Simulation summary

Q: What does r2SCAN meta-GGA give for RuSc (Imma, #74)?
A: The principal EFG component Vzz at the Sc site is -2.44 ×10²¹ V/m², the electric field gradient asymmetry η at the scandium nucleus is 0.28, the modulus of the scandium nuclear quadrupole coupling e²Qq/h is 13.0 MHz, the max. NQR freq. (Sc) is 2.76 MHz, the principal EFG component Vzz at the Ru site is 3.33 ×10²¹ V/m² and the electric field gradient asymmetry η at the ruthenium nucleus is 0.35.